Calculated properties

Formula & Space group & System & Functional & Result \\
\hline
BPTi2 & #194 & - & HSE06 & density of states within about 0.2 eV of the Fermi level 0.236 states/eV per atom; shear modulus (Hill average) 109.6 GPa; Young's modulus (Hill average) 270.9 GPa; elastic constant C11 261.1 GPa; elastic constant C12 96.44 GPa; elastic constant C13 124.4 GPa \\
(0 0 1)-oriented Ag2CuS4Sb surface & #121 & top layer half a plane of Ag, then 2 S & r2SCAN & surface energy 0.38 J/m² \\
Ru2VZr & #225 & - & r2SCAN & plasma frequency 3.50 eV; rms Fermi velocity 3.75 ×10⁵ m/s; resistivity times mean free path 17.7 ×10⁻¹⁶ Ω m² \\
CsCu3S2 & #12 & constrained to the TlCu3S2 lattice & PBEsol & lowest optical phonon at the zone centre (negative if imaginary) 33.28 cm⁻¹ \\